We ran r²SCAN on Ba2Ag3Ga4Al in No. 115 and found that its Im ε_inter at ħω = 0.5 eV is 84, its Im ε_inter at ħω = 0.75 eV is 45, its Im ε_inter at ħω = 1 eV is 30, its Im ε_inter at ħω = 1.25 eV is 24, its Im ε_inter at ħω = 1.5 eV is 19 and its Im ε_inter at ħω = 2 eV is 15. When Ba2Pd6ZnP in No. 166 is calculated with r²SCAN, the Im ε_inter at ħω = 3 eV is 9.9 and the Im ε_inter at ħω = 5 eV is 5.2. When ZnInGa5 in No. 123 is calculated with r²SCAN, the Im ε_inter at ħω = 0.5 eV is 76, the Im ε_inter at ħω = 0.75 eV is 97, the Im ε_inter at ħω = 1 eV is 106, the Im ε_inter at ħω = 1.25 eV is 71, the Im ε_inter at ħω = 1.5 eV is 53 and the Im ε_inter at ħω = 2 eV is 23. When Li4AmAs2 in No. 166 is calculated with r²SCAN, the Im ε_inter at ħω = 3 eV is 8.8 and the Im ε_inter at ħω = 5 eV is 8.2. When Zr5In3S in P63/mcm is calculated with r²SCAN, the Im ε_inter at ħω = 3 eV is 11 and the Im ε_inter at ħω = 5 eV is 10. When Y6Ni2Pd in No. 71 is calculated with r²SCAN, the Im ε_inter at ħω = 0.5 eV is 68, the Im ε_inter at ħω = 0.75 eV is 43, the Im ε_inter at ħω = 1 eV is 32, the Im ε_inter at ħω = 1.25 eV is 29, the Im ε_inter at ħω = 1.5 eV is 27 and the Im ε_inter at ħω = 2 eV is 21. When PtAg15 in No. 187 is calculated with r²SCAN, the Im ε_inter at ħω = 3 eV is 2.8 and the Im ε_inter at ħω = 5 eV is 3.9. When Mn2NiCuSb2 in No. 160 is calculated with r²SCAN, the Im ε_inter at ħω = 0.5 eV is 24, the Im ε_inter at ħω = 0.75 eV is 11, the Im ε_inter at ħω = 1 eV is 5.0, the Im ε_inter at ħω = 1.25 eV is 7.7, the Im ε_inter at ħω = 1.5 eV is 8.5 and the Im ε_inter at ħω = 2 eV is 10. When Y3Pt5Si in No. 74 is calculated with r²SCAN, the Im ε_inter at ħω = 0.5 eV is 81, the Im ε_inter at ħω = 0.75 eV is 50, the Im ε_inter at ħω = 1 eV is 35, the Im ε_inter at ħω = 1.25 eV is 27, the Im ε_inter at ħω = 1.5 eV is 22 and the Im ε_inter at ħω = 2 eV is 16. When Co4PdS8 in No. 12 is calculated with r²SCAN, the Im ε_inter at ħω = 0.5 eV is 49, the Im ε_inter at ħω = 0.75 eV is 31, the Im ε_inter at ħω = 1 eV is 24, the Im ε_inter at ħω = 1.25 eV is 18, the Im ε_inter at ħω = 1.5 eV is 16 and the Im ε_inter at ħω = 2 eV is 15. When ScAl2 in Cmmm is calculated with r²SCAN, the Im ε_inter at ħω = 3 eV is 15 and the Im ε_inter at ħω = 5 eV is 11. We ran r²SCAN on Ca2In8Ga in No. 123 and found that its Im ε_inter at ħω = 3 eV is 7.5 and its Im ε_inter at ħω = 5 eV is 3.0. We ran r²SCAN on Y2NiZn2 in No. 12 and found that its Im ε_inter at ħω = 0.5 eV is 83, its Im ε_inter at ħω = 0.75 eV is 53, its Im ε_inter at ħω = 1 eV is 37, its Im ε_inter at ħω = 1.25 eV is 28, its Im ε_inter at ħω = 1.5 eV is 22 and its Im ε_inter at ħω = 2 eV is 14. We ran r²SCAN on La2Zn5Si3 in P4mm and found that its Im ε_inter at ħω = 3 eV is 18 and its Im ε_inter at ħω = 5 eV is 7.5. We ran r²SCAN on Sc5Ni4Ge4Si2 in No. 71 and found that its Im ε_inter at ħω = 0.5 eV is 42, its Im ε_inter at ħω = 0.75 eV is 28, its Im ε_inter at ħω = 1 eV is 25, its Im ε_inter at ħω = 1.25 eV is 23, its Im ε_inter at ħω = 1.5 eV is 22 and its Im ε_inter at ħω = 2 eV is 21. When ZrTeS in C2/m is calculated with r²SCAN+rVV10, the Im ε_inter at ħω = 0.5 eV is 0.33, the Im ε_inter at ħω = 0.75 eV is 2.1, the Im ε_inter at ħω = 1 eV is 3.9, the Im ε_inter at ħω = 1.25 eV is 8.7, the Im ε_inter at ħω = 1.5 eV is 17 and the Im ε_inter at ħω = 2 eV is 15. We ran r²SCAN on LaPt2Au4 in I4/mmm and found that its Im ε_inter at ħω = 3 eV is 12 and its Im ε_inter at ħω = 5 eV is 7.1. When Mg3Bi in No. 194 is calculated with r²SCAN, the Im ε_inter at ħω = 0.5 eV is 66, the Im ε_inter at ħω = 0.75 eV is 61, the Im ε_inter at ħω = 1 eV is 57, the Im ε_inter at ħω = 1.25 eV is 53, the Im ε_inter at ħω = 1.5 eV is 29 and the Im ε_inter at ħω = 2 eV is 18. When La2Pd3Ga2 in Cmcm is calculated with r²SCAN, the Im ε_inter at ħω = 0.5 eV is 83, the Im ε_inter at ħω = 0.75 eV is 49, the Im ε_inter at ħω = 1 eV is 36, the Im ε_inter at ħω = 1.25 eV is 27, the Im ε_inter at ħω = 1.5 eV is 22 and the Im ε_inter at ħω = 2 eV is 15. When Hf6BSb2 in No. 189 is calculated with r²SCAN, the Im ε_inter at ħω = 3 eV is 11 and the Im ε_inter at ħω = 5 eV is 8.3. We ran r²SCAN on Mg4Ni in No. 72 and found that its Im ε_inter at ħω = 3 eV is 7.3 and its Im ε_inter at ħω = 5 eV is 1.6. We ran r²SCAN+rVV10 on Y8GaTe4Se3 in No. 166 and found that its Im ε_inter at ħω = 0.5 eV is 47, its Im ε_inter at ħω = 0.75 eV is 14, its Im ε_inter at ħω = 1 eV is 8.4, its Im ε_inter at ħω = 1.25 eV is 15, its Im ε_inter at ħω = 1.5 eV is 12 and its Im ε_inter at ħω = 2 eV is 6.3. We ran r²SCAN on CaLaPdZn in No. 38 and found that its Im ε_inter at ħω = 3 eV is 7.1 and its Im ε_inter at ħω = 5 eV is 4.6. When V7Ru in Im-3m is calculated with r²SCAN, the Im ε_inter at ħω = 3 eV is 27 and the Im ε_inter at ħω = 5 eV is 10. We ran r²SCAN on Mg2Pd2Pt3 in No. 12 and found that its Im ε_inter at ħω = 3 eV is 12 and its Im ε_inter at ħω = 5 eV is 5.4. When Ti2CP in No. 194 is calculated with r²SCAN, the Im ε_inter at ħω = 3 eV is 16 and the Im ε_inter at ħω = 5 eV is 11. We ran r²SCAN on Mg2Ir2PdZn5 in P4/mbm and found that its Im ε_inter at ħω = 3 eV is 10 and its Im ε_inter at ħω = 5 eV is 8.2. We ran r²SCAN on Dy3PbC in No. 221 and found that its Im ε_inter at ħω = 0.5 eV is 0.73, its Im ε_inter at ħω = 0.75 eV is 3.5, its Im ε_inter at ħω = 1 eV is 12, its Im ε_inter at ħω = 1.25 eV is 14, its Im ε_inter at ħω = 1.5 eV is 20 and its Im ε_inter at ħω = 2 eV is 19. We ran r²SCAN on CuAgSn4 in C2/c and found that its Im ε_inter at ħω = 0.5 eV is 144, its Im ε_inter at ħω = 0.75 eV is 102, its Im ε_inter at ħω = 1 eV is 72, its Im ε_inter at ħω = 1.25 eV is 55, its Im ε_inter at ħω = 1.5 eV is 42 and its Im ε_inter at ħω = 2 eV is 26. When Ag2Zn7Ga2 in No. 12 is calculated with r²SCAN, the Im ε_inter at ħω = 3 eV is 13 and the Im ε_inter at ħω = 5 eV is 2.3. When TiCrAl6 in P4/mmm is calculated with r²SCAN, the Im ε_inter at ħω = 3 eV is 17 and the Im ε_inter at ħω = 5 eV is 16. When CaPt4Sn in No. 216 is calculated with r²SCAN, the Im ε_inter at ħω = 3 eV is 14 and the Im ε_inter at ħω = 5 eV is 9.6.